With RPBE, we obtain for the (001) Hf2SiAs3 surface (space group P-4m2) an adsorption energy of CO by RPBE of -0.34 eV.